| compound | space group | case | theory | result | measured |
|---|---|---|---|---|---|
| ULuCsS5 | Cmcm, No. 63 | - | r2SCAN+rVV10 | field gradient Vzz (Cs) 5.62 ×10²¹ V/m²; field gradient's asymmetry (Cs) 0.55; quadrupole coupling size (Cs) 0.466 MHz; highest NQR line (Cs) 0.097 MHz; field gradient Vzz (Lu) 9.03 ×10²¹ V/m²; field gradient's asymmetry (Lu) 0.66 | - |
| ZrScS2 | R-3m, No. 166 | - | r2SCAN+rVV10 | density 4.73 g/cm³; energy above competing phases 151 meV/atom; cohesive energy 5.97 eV/atom; states at Fermi level 0.53 per eV per atom | - |
| rubidium fluoride | Cmcm, No. 63 | - | RPA@r2SCAN | formation energy -2.82 eV/atom | RbF (Fm-3m): formation enthalpy -557.7 kJ/mol (298 K) |
| NiCu2F9 | C2, No. 5 | - | r2SCAN+U | bulk modulus 67 GPa | - |
| InSb | P42/mnm | - | r2SCAN+rVV10 | hole mass (in the ab plane) 0.40 m_e; hole mass (along c) 0.70 m_e | InSb (F-43m): hole mass 0.4 m_e, hole mass 0.39 m_e |
| HgMgSe2 | P-4m2, No. 115 | Se-site vacancy | DD-RSH-CAM | transition level above valence band (+2/0) 1.44 eV; transition level below conduction band (+2/0) 0.55 eV | - |
| BaRhPuS3 | Cmcm | - | r²SCAN | sizes of spin moments (with spin-orbit coupling, Rh) 0.47 μB; sizes of spin moments (with spin-orbit coupling, Pu) 4.11 μB | - |
| FeAl2O4 | Imma | - | r2SCAN+U | field gradient Vzz (Fe) 17.1 ×10²¹ V/m²; field gradient's asymmetry (Fe) 0.59 | - |
| AuPt3Fe2 | P4/mmm, No. 123 | - | r²SCAN | mean Bader charge (Fe) 0.84 e; mean Bader charge (Pt) -0.56 e; mean Bader charge (Au) -0.01 e | - |
| Ti2ZrS3Se3 | P3m1, No. 156 | - | rVV10 | lowest optical phonon at the zone centre (negative if imaginary) 24.08 cm⁻¹ | - |
| LiPbYCl6 | P-31c | - | r2SCAN+rVV10 | mean Bader charge (Li) 0.91 e; mean Bader charge (Pb) 1.39 e; mean Bader charge (Y) 2.19 e; mean Bader charge (Cl) -0.75 e | - |
| C8H12Cl2N4Zn | P-1, No. 2 | - | r2SCAN+rVV10 | energy above hull 189 meV/atom; cohesive energy 4.43 eV/atom; density 1.82 g/cm³ | - |